At the r2SCAN meta-GGA level, Y<sub>6</sub>Fe<sub>2</sub>Au (space group Immm, No. 71) shows a DOS(E<sub>F</sub>) (with SOC) of 0.85 per eV per atom.
At the r2SCAN meta-GGA level, ZrTa<sub>4</sub>Nb<sub>5</sub> (space group P4/mmm, No. 123) shows an EFG V<sub>zz</sub> (Zr) of -4.46 ×10²¹ V/m², an electric field gradient asymmetry η at the zirconium nucleus of 0.00, an abs(C<sub>Q</sub>) for Zr of 19.0 MHz and a position of the highest-frequency peak in the zirconium NQR spectrum of 5.70 MHz.